Simulation summary

* C11H13N3O3 [P-1]: r²SCAN+rVV10 formation energy -0.24 eV/atom
* Cs₃SrHg₂F₉ [P3̄m1]: r²SCAN n(Cs 5p) per atom summed over filled states 6.0, Cs 5p-band center vs. VBM (occupied states) -6.03 eV, n(Hg 5d) per atom summed over filled states 9.9, Hg 5d-band center vs. VBM (occupied states) -3.94 eV, n(F 2p) per atom summed over filled states 5.8, F 2p-band center vs. VBM (occupied states) -2.21 eV